First-principles data

HSE06 with spin–orbit coupling predicts that Cd3 Se4 Te1 Zn2 in Imm2 has a undoped conductivity over relaxation time (900 K) of 0.0028 ×10¹⁸ per Ω m s.
r2SCAN with spin–orbit coupling predicts that kiddcreekite Cu6SnWS8 (remark: The undoped crystal's own electrons and holes change the coefficient by 10 μV/K or more up to 10¹⁸ per cm³ at 600 K and up to 10¹⁹ at 900 K, and the second set's often at heavier doping and lower temperature too. Those values hang on the gap, and on giving electrons and holes the same relaxation time. r2SCAN usually makes a gap too narrow. HSE06 gives these bands a gap of 1.60 eV) has a undoped conductivity over relaxation time (600 K) of 0.0043 ×10¹⁸ per Ω m s and a undoped conductivity over relaxation time (900 K) of 0.078 ×10¹⁸ per Ω m s.
HSE06 with spin–orbit coupling predicts that CdTe in P6422 has a undoped conductivity over relaxation time (600 K) of 0.0014 ×10¹⁸ per Ω m s and a undoped conductivity over relaxation time (900 K) of 0.035 ×10¹⁸ per Ω m s.
r2SCAN with spin–orbit coupling gives Ag6SiO4(SeO4) in I41/amd (remark: The undoped crystal's own electrons and holes change the coefficient by 10 μV/K or more up to 10²⁰ per cm³ at 300 K, up to 10²⁰ at 600 K and up to 10²¹ at 900 K, and the second set's often at heavier doping and lower temperature too. Those values, of which some even have their sign reversed, hang on the gap, and on giving electrons and holes the same relaxation time. r2SCAN can close a real gap. HSE06 gives these bands a gap of 0.81 eV) a undoped conductivity over relaxation time (a, 300 K) of 0.99 ×10¹⁸ per Ω m s, a undoped conductivity over relaxation time (a, 600 K) of 2.8 ×10¹⁸ per Ω m s, a undoped conductivity over relaxation time (a, 900 K) of 4.9 ×10¹⁸ per Ω m s, a undoped conductivity over relaxation time (c, 600 K) of 3.0 ×10¹⁸ per Ω m s and a undoped conductivity over relaxation time (c, 900 K) of 5.6 ×10¹⁸ per Ω m s.
r2SCAN with spin–orbit coupling predicts that Rb2AgVS4 in Fddd has a undoped conductivity over relaxation time (a, 900 K) of 0.0019 ×10¹⁸ per Ω m s, a undoped conductivity over relaxation time (b, 900 K) of 0.00050 ×10¹⁸ per Ω m s and a undoped conductivity over relaxation time (c, 900 K) of 0.00016 ×10¹⁸ per Ω m s.
r2SCAN with spin–orbit coupling gives Ca1 S3 Sn2 in I4/mmm (remark: The undoped crystal's own electrons and holes change the coefficient by 10 μV/K or more up to 10¹⁹ per cm³ at 600 K and up to 10¹⁹ at 900 K, and the second set's often at heavier doping and lower temperature too. Those values hang on the gap, and on giving electrons and holes the same relaxation time. r2SCAN usually makes a gap too narrow. HSE06 gives these bands a gap of 0.47 eV) a undoped conductivity over relaxation time (a, 300 K) of 0.015 ×10¹⁸ per Ω m s, a undoped conductivity over relaxation time (a, 600 K) of 0.76 ×10¹⁸ per Ω m s, a undoped conductivity over relaxation time (a, 900 K) of 3.4 ×10¹⁸ per Ω m s, a undoped conductivity over relaxation time (c, 300 K) of 0.0010 ×10¹⁸ per Ω m s, a undoped conductivity over relaxation time (c, 600 K) of 0.045 ×10¹⁸ per Ω m s and a undoped conductivity over relaxation time (c, 900 K) of 0.18 ×10¹⁸ per Ω m s.
r2SCAN with spin–orbit coupling gives PbSnS3 in Pnma (remark: The undoped crystal's own electrons and holes change the coefficient by 10 μV/K or more up to 10¹⁸ per cm³ at 900 K, and the second set's often at heavier doping and lower temperature too. Those values hang on the gap, and on giving electrons and holes the same relaxation time. r2SCAN usually makes a gap too narrow. HSE06 gives these bands a gap of 1.56 eV) a undoped conductivity over relaxation time (a, 600 K) of 8.9e-05 ×10¹⁸ per Ω m s, a undoped conductivity over relaxation time (a, 900 K) of 0.0072 ×10¹⁸ per Ω m s, a undoped conductivity over relaxation time (b, 600 K) of 0.00017 ×10¹⁸ per Ω m s, a undoped conductivity over relaxation time (b, 900 K) of 0.013 ×10¹⁸ per Ω m s, a undoped conductivity over relaxation time (c, 600 K) of 9.2e-05 ×10¹⁸ per Ω m s and a undoped conductivity over relaxation time (c, 900 K) of 0.0069 ×10¹⁸ per Ω m s.
r2SCAN with spin–orbit coupling gives Ba3 S6 Sc2 in I4/mmm a undoped conductivity over relaxation time (a, 900 K) of 0.0022 ×10¹⁸ per Ω m s and a undoped conductivity over relaxation time (c, 900 K) of 7.1e-06 ×10¹⁸ per Ω m s.
r2SCAN with spin–orbit coupling predicts that Cu2MoO4 in Fd-3m (remark: The undoped crystal's own electrons and holes change the coefficient by 10 μV/K or more up to 10¹⁸ per cm³ at 600 K and up to 10²⁰ at 900 K, and the second set's often at heavier doping and lower temperature too. Those values, of which some even have their sign reversed, hang on the gap, and on giving electrons and holes the same relaxation time. r2SCAN usually makes a gap too narrow. HSE06 gives these bands a gap of 1.94 eV) has a undoped conductivity over relaxation time (600 K) of 0.0012 ×10¹⁸ per Ω m s and a undoped conductivity over relaxation time (900 K) of 0.055 ×10¹⁸ per Ω m s.
r2SCAN with spin–orbit coupling gives As1 Cu1 Ga2 Se2 in I-4m2 (remark: The undoped crystal's own electrons and holes change the coefficient by 10 μV/K or more up to 10¹⁸ per cm³ at 300 K, up to 10¹⁹ at 600 K and up to 10²⁰ at 900 K, and the second set's often at heavier doping and lower temperature too. Those values, of which some even have their sign reversed, hang on the gap, and on giving electrons and holes the same relaxation time. r2SCAN usually makes a gap too narrow. HSE06 gives these bands a gap of 0.82 eV) a undoped conductivity over relaxation time (300 K) of 0.049 ×10¹⁸ per Ω m s, a undoped conductivity over relaxation time (600 K) of 0.57 ×10¹⁸ per Ω m s and a undoped conductivity over relaxation time (900 K) of 1.6 ×10¹⁸ per Ω m s.
HSE06 with spin–orbit coupling predicts that Ba1 Si1 Zn1 in P63/mmc has a undoped conductivity over relaxation time (300 K) of 71 ×10¹⁸ per Ω m s, a undoped conductivity over relaxation time (600 K) of 72 ×10¹⁸ per Ω m s and a undoped conductivity over relaxation time (900 K) of 74 ×10¹⁸ per Ω m s.
r2SCAN with spin–orbit coupling predicts that Ca1 Sn4 Te5 in Immm (remark: The undoped crystal's own electrons and holes change the coefficient by 10 μV/K or more up to 10¹⁸ per cm³ at 600 K and up to 10¹⁹ at 900 K, and the second set's often at heavier doping and lower temperature too. Those values hang on the gap, and on giving electrons and holes the same relaxation time. r2SCAN usually makes a gap too narrow. HSE06 gives these bands a gap of 0.40 eV) has a undoped conductivity over relaxation time (300 K) of 0.0054 ×10¹⁸ per Ω m s, a undoped conductivity over relaxation time (600 K) of 0.24 ×10¹⁸ per Ω m s and a undoped conductivity over relaxation time (900 K) of 1.3 ×10¹⁸ per Ω m s.
HSE06 with spin–orbit coupling predicts that CdI2-type hafnium disulfide has a undoped conductivity over relaxation time (a, 900 K) of 0.00025 ×10¹⁸ per Ω m s and a undoped conductivity over relaxation time (c, 900 K) of 0.00020 ×10¹⁸ per Ω m s.
r2SCAN with spin–orbit coupling predicts that HfGeTe in P4/nmm (remark: The undoped crystal's own electrons and holes change the coefficient by 10 μV/K or more up to 10²¹ per cm³ at 300 K, up to 10²¹ at 600 K and up to 10²¹ at 900 K, and the second set's often at heavier doping and lower temperature too. Those values, of which some even have their sign reversed, hang on the overlap, and on giving electrons and holes the same relaxation time. r2SCAN can close a real gap. HSE06 gives these bands no gap) has a undoped conductivity over relaxation time (300 K) of 250 ×10¹⁸ per Ω m s, a undoped conductivity over relaxation time (600 K) of 250 ×10¹⁸ per Ω m s and a undoped conductivity over relaxation time (900 K) of 240 ×10¹⁸ per Ω m s.
HSE06 with spin–orbit coupling predicts that Bi4TeS5 in C2/m has a undoped conductivity over relaxation time (third, 300 K) of 0.0019 ×10¹⁸ per Ω m s, a undoped conductivity over relaxation time (third, 600 K) of 0.18 ×10¹⁸ per Ω m s and a undoped conductivity over relaxation time (third, 900 K) of 0.86 ×10¹⁸ per Ω m s.
r2SCAN with spin–orbit coupling predicts that Ag1 Ge1 P3 Si1 in Cm (remark: The undoped crystal's own electrons and holes change the coefficient by 10 μV/K or more up to 10²⁰ per cm³ at 300 K, up to 10²⁰ at 600 K and up to 10²⁰ at 900 K, and the second set's often at heavier doping and lower temperature too. Those values, of which some even have their sign reversed, hang on the overlap, and on giving electrons and holes the same relaxation time. r2SCAN can close a real gap. HSE06 gives these bands a gap of 0.31 eV) has a undoped conductivity over relaxation time (third, 300 K) of 1.2 ×10¹⁸ per Ω m s, a undoped conductivity over relaxation time (third, 600 K) of 2.2 ×10¹⁸ per Ω m s and a undoped conductivity over relaxation time (third, 900 K) of 3.8 ×10¹⁸ per Ω m s.
HSE06 with spin–orbit coupling gives GeTe2 (germanium ditelluride) in I-42d a undoped conductivity over relaxation time (a, 300 K) of 8.5e-06 ×10¹⁸ per Ω m s, a undoped conductivity over relaxation time (a, 600 K) of 0.0094 ×10¹⁸ per Ω m s, a undoped conductivity over relaxation time (a, 900 K) of 0.13 ×10¹⁸ per Ω m s, a undoped conductivity over relaxation time (c, 300 K) of 1.2e-05 ×10¹⁸ per Ω m s, a undoped conductivity over relaxation time (c, 600 K) of 0.011 ×10¹⁸ per Ω m s and a undoped conductivity over relaxation time (c, 900 K) of 0.14 ×10¹⁸ per Ω m s.
r2SCAN with spin–orbit coupling predicts that Cu2HfSeS2 in C2/m (remark: The undoped crystal's own electrons and holes change the coefficient by 10 μV/K or more up to 10¹⁹ per cm³ at 900 K, and the second set's often at heavier doping and lower temperature too. Those values hang on the gap, and on giving electrons and holes the same relaxation time. r2SCAN usually makes a gap too narrow) has a undoped conductivity over relaxation time (best conducting, 600 K) of 0.0019 ×10¹⁸ per Ω m s, a undoped conductivity over relaxation time (best conducting, 900 K) of 0.070 ×10¹⁸ per Ω m s, a undoped conductivity over relaxation time (second, 600 K) of 0.00057 ×10¹⁸ per Ω m s, a undoped conductivity over relaxation time (second, 900 K) of 0.020 ×10¹⁸ per Ω m s, a undoped conductivity over relaxation time (third, 600 K) of 0.00031 ×10¹⁸ per Ω m s and a undoped conductivity over relaxation time (third, 900 K) of 0.010 ×10¹⁸ per Ω m s.
r2SCAN with spin–orbit coupling predicts that Ag2SnTe3 in Cmc21 (remark: The undoped crystal's own electrons and holes change the coefficient by 10 μV/K or more up to 10¹⁸ per cm³ at 300 K, up to 10¹⁹ at 600 K and up to 10²⁰ at 900 K, and the second set's often at heavier doping and lower temperature too. Those values, of which some even have their sign reversed, hang on the gap, and on giving electrons and holes the same relaxation time. r2SCAN usually makes a gap too narrow. HSE06 gives these bands a gap of 0.38 eV) has a undoped conductivity over relaxation time (300 K) of 0.15 ×10¹⁸ per Ω m s, a undoped conductivity over relaxation time (600 K) of 0.73 ×10¹⁸ per Ω m s and a undoped conductivity over relaxation time (900 K) of 1.9 ×10¹⁸ per Ω m s.
r2SCAN with spin–orbit coupling predicts that Cd1 Cu2 Ge1 Se1 Te3 in Cm (remark: The undoped crystal's own electrons and holes change the coefficient by 10 μV/K or more up to 10¹⁹ per cm³ at 300 K, up to 10²⁰ at 600 K and up to 10²⁰ at 900 K, and the second set's often at heavier doping and lower temperature too. Those values, of which some even have their sign reversed, hang on the gap, and on giving electrons and holes the same relaxation time. r2SCAN usually makes a gap too narrow. HSE06 gives these bands a gap of 0.52 eV) has a undoped conductivity over relaxation time (best conducting, 300 K) of 0.57 ×10¹⁸ per Ω m s, a undoped conductivity over relaxation time (best conducting, 600 K) of 2.0 ×10¹⁸ per Ω m s, a undoped conductivity over relaxation time (best conducting, 900 K) of 4.3 ×10¹⁸ per Ω m s, a undoped conductivity over relaxation time (second, 300 K) of 0.40 ×10¹⁸ per Ω m s, a undoped conductivity over relaxation time (second, 600 K) of 1.6 ×10¹⁸ per Ω m s and a undoped conductivity over relaxation time (second, 900 K) of 3.4 ×10¹⁸ per Ω m s.
HSE06 with spin–orbit coupling predicts that F6 Ga1 In3 in Fmmm has a undoped conductivity over relaxation time (900 K) of 0.00021 ×10¹⁸ per Ω m s.
HSE06 with spin–orbit coupling predicts that Na2Cu4S3 in C2/m has a undoped conductivity over relaxation time (600 K) of 0.0023 ×10¹⁸ per Ω m s and a undoped conductivity over relaxation time (900 K) of 0.052 ×10¹⁸ per Ω m s.
r2SCAN with spin–orbit coupling gives S5 Sb2 Te1 in Cmcm (remark: The undoped crystal's own electrons and holes change the coefficient by 10 μV/K or more up to 10¹⁹ per cm³ at 600 K and up to 10²⁰ at 900 K, and the second set's often at heavier doping and lower temperature too. Those values, of which some even have their sign reversed, hang on the gap, and on giving electrons and holes the same relaxation time. r2SCAN usually makes a gap too narrow) a undoped conductivity over relaxation time (c, 300 K) of 0.00039 ×10¹⁸ per Ω m s, a undoped conductivity over relaxation time (c, 600 K) of 0.054 ×10¹⁸ per Ω m s and a undoped conductivity over relaxation time (c, 900 K) of 0.30 ×10¹⁸ per Ω m s.
r2SCAN with spin–orbit coupling gives cubic cesium tin chloride (remark: The undoped crystal's own electrons and holes change the coefficient by 10 μV/K or more up to 10¹⁸ per cm³ at 900 K, and the second set's often at heavier doping and lower temperature too. Those values hang on the gap, and on giving electrons and holes the same relaxation time. r2SCAN usually makes a gap too narrow. HSE06 gives these bands a gap of 0.81 eV) a undoped conductivity over relaxation time (300 K) of 3.5e-05 ×10¹⁸ per Ω m s, a undoped conductivity over relaxation time (600 K) of 0.011 ×10¹⁸ per Ω m s and a undoped conductivity over relaxation time (900 K) of 0.11 ×10¹⁸ per Ω m s.
HSE06 with spin–orbit coupling gives As1 Bi3 S6 in P21/m a undoped conductivity over relaxation time (600 K) of 0.0012 ×10¹⁸ per Ω m s and a undoped conductivity over relaxation time (900 K) of 0.037 ×10¹⁸ per Ω m s.
HSE06 with spin–orbit coupling gives Ag2 Ge1 Hg1 S2 Te2 in Fmm2 a undoped conductivity over relaxation time (300 K) of 0.00032 ×10¹⁸ per Ω m s, a undoped conductivity over relaxation time (600 K) of 0.063 ×10¹⁸ per Ω m s and a undoped conductivity over relaxation time (900 K) of 0.46 ×10¹⁸ per Ω m s.
HSE06 with spin–orbit coupling predicts that Ag2 Be1 Ge1 Se4 in I-4 has a undoped conductivity over relaxation time (900 K) of 0.00019 ×10¹⁸ per Ω m s.
r2SCAN with spin–orbit coupling predicts that S4 Se1 Te2 Y4 in C2/m has a undoped conductivity over relaxation time (900 K) of 0.00082 ×10¹⁸ per Ω m s.
r2SCAN with spin–orbit coupling predicts that α-diniobium carbide in Pnma (remark: The undoped crystal's own electrons and holes change the coefficient by 10 μV/K or more up to 10²¹ per cm³ at 300 K, up to 10²¹ at 600 K and up to 10²¹ at 900 K, and the second set's often at heavier doping and lower temperature too. Those values, of which some even have their sign reversed, hang on the overlap, and on giving electrons and holes the same relaxation time. r2SCAN can close a real gap) has a undoped conductivity over relaxation time (a, 300 K) of 79 ×10¹⁸ per Ω m s, a undoped conductivity over relaxation time (a, 600 K) of 83 ×10¹⁸ per Ω m s, a undoped conductivity over relaxation time (a, 900 K) of 92 ×10¹⁸ per Ω m s, a undoped conductivity over relaxation time (b, 300 K) of 75 ×10¹⁸ per Ω m s, a undoped conductivity over relaxation time (b, 600 K) of 88 ×10¹⁸ per Ω m s and a undoped conductivity over relaxation time (b, 900 K) of 100 ×10¹⁸ per Ω m s.
r2SCAN with spin–orbit coupling gives Ag6TeO6 (silver orthotellurate) in R-3 (remark: The undoped crystal's own electrons and holes change the coefficient by 10 μV/K or more up to 10¹⁹ per cm³ at 600 K and up to 10²⁰ at 900 K, and the second set's often at heavier doping and lower temperature too. Those values, of which some even have their sign reversed, hang on the gap, and on giving electrons and holes the same relaxation time. r2SCAN usually makes a gap too narrow. HSE06 gives these bands a gap of 1.20 eV) a undoped conductivity over relaxation time (a, 300 K) of 0.0016 ×10¹⁸ per Ω m s, a undoped conductivity over relaxation time (a, 600 K) of 0.23 ×10¹⁸ per Ω m s, a undoped conductivity over relaxation time (a, 900 K) of 1.4 ×10¹⁸ per Ω m s, a undoped conductivity over relaxation time (c, 300 K) of 0.0011 ×10¹⁸ per Ω m s, a undoped conductivity over relaxation time (c, 600 K) of 0.16 ×10¹⁸ per Ω m s and a undoped conductivity over relaxation time (c, 900 K) of 0.97 ×10¹⁸ per Ω m s.
r2SCAN with spin–orbit coupling predicts that CsAu(NH3) in C2/c (remark: The undoped crystal's own electrons and holes change the coefficient by 10 μV/K or more up to 10¹⁸ per cm³ at 900 K, and the second set's often at heavier doping and lower temperature too. Those values hang on the gap, and on giving electrons and holes the same relaxation time. r2SCAN usually makes a gap too narrow. HSE06 gives these bands a gap of 1.08 eV) has a undoped conductivity over relaxation time (best conducting, 600 K) of 0.00051 ×10¹⁸ per Ω m s, a undoped conductivity over relaxation time (best conducting, 900 K) of 0.025 ×10¹⁸ per Ω m s, a undoped conductivity over relaxation time (second, 600 K) of 0.00042 ×10¹⁸ per Ω m s, a undoped conductivity over relaxation time (second, 900 K) of 0.021 ×10¹⁸ per Ω m s, a undoped conductivity over relaxation time (third, 600 K) of 0.00013 ×10¹⁸ per Ω m s and a undoped conductivity over relaxation time (third, 900 K) of 0.0056 ×10¹⁸ per Ω m s.
HSE06 with spin–orbit coupling gives Bi1 In1 Te2 in R3m a undoped conductivity over relaxation time (300 K) of 6.7 ×10¹⁸ per Ω m s, a undoped conductivity over relaxation time (600 K) of 11 ×10¹⁸ per Ω m s and a undoped conductivity over relaxation time (900 K) of 19 ×10¹⁸ per Ω m s.